{"formula": "Ge₁₀H₁₆O₅", "sg": "P1", "case": "at 2 GPa", "xc": "r2SCAN+D3(BJ)", "calculated E_gap [eV]": 3.32}
{"formula": "intermetallic HfScAu₈Zn₂", "sg": "P1̄", "xc": "HSE12s", "calculated E_gap [eV]": 0.00}